## Br3 K4 O2 (No. 15)
r²SCAN+rVV10 results
cell volume: 1063 Å³
number of atoms in the cell: 36
volume per atom: 29.52 Å³

## Al1 Cu1 S4 Zn2 (No. 121)
r2SCAN results
cell volume (16 atoms): 303.4 Å³
volume per atom: 18.96 Å³

## Cl1 Gd1 Hf3 O23 Ti8 (No. 1)
r2SCAN results
cell volume (Z = 1): 433.1 Å³
volume per atom: 12.03 Å³

## vacancy-ordered double perovskite Cs₂SnCl₆
PBE results
cell volume: 1246 Å³
number of formula units Z: 4
volume per atom: 34.60 Å³